Compound  Symmetry  Functional  Entropy of lattice vibrations at 50 K [J/(mol K)]  Entropy of lattice vibrations at 100 K [J/(mol K)]  Entropy of lattice vibrations at 200 K [J/(mol K)]  Entropy of lattice vibrations at 298 K [J/(mol K)]  Entropy of lattice vibrations at 600 K [J/(mol K)]  Entropy of lattice vibrations at 1000 K [J/(mol K)]  measured
CsSi(P2O7)F  P21  r2SCAN meta-GGA  25  62  136  202  359  497  -
BaNiO8P2  P-3  r²SCAN+U  13  49  127  197  359  498  -
Ag2F8Mg3  C2/m  r2SCAN meta-GGA  35  99  225  328  534  696  -
BiCdO3  R3  r2SCAN meta-GGA  15.0  43.0  94.5  134.0  213.5  275.5  -
α-NaFeO2-type HfN2Sr  -  r2SCAN meta-GGA  7.6  27.2  65.2  95.2  158.0  207.2  -
GeHfV  P4/nmm  r2SCAN meta-GGA  6.3  25.8  63.0  89.4  139.5  177.3  -
SrCa3Te4  Cmmm  r²SCAN+rVV10  48.8  134.4  255.2  331.2  468.0  569.6  -
NiSeO3  Pnma  r²SCAN+U  4.0  20.5  60.0  94.5  169.0  229.5  NiSeO3 (phase not stated): standard entropy 24.7 cal/(mol K) (298 K)
CuOSeY  P4/nmm  r2SCAN meta-GGA  16.8  47.6  95.6  129.6  195.2  244.8  -
GeMgN2  I-42d  r2SCAN meta-GGA  1.6  9.6  32.8  56.4  112.4  160.0  -
O5Y2Zr  Pnma  r2SCAN meta-GGA  5.6  28.8  92.0  148.0  270.4  368.0  -
horváthite-(Y) (CF2NaO3Y)  -  r2SCAN meta-GGA  12.8  47.2  116.0  170.4  283.2  376.8  -
AlAuS2  R-3m  r2SCAN meta-GGA  18.4  41.6  83.6  116.0  180.8  230.4  -
B3N6NaSr4  Im-3m  r2SCAN meta-GGA  24  88  214  311  511  673  -
BaMg2Hf2O7  I4/mmm  r2SCAN meta-GGA  17  65  167  253  437  584  -
Co7Ge6Sc4  Im-3m  r2SCAN meta-GGA  22  119  321  469  753  967  -